DFT results

Ag1 Ga2 Zn1 (C2/c, no. 15) by r²SCAN -> second-order elastic constant C46 14.0 GPa
MgSrRh4 (F-43m) by PET-OMAD-S (machine-learned potential) -> average volume per atom 17.0 A^3/atom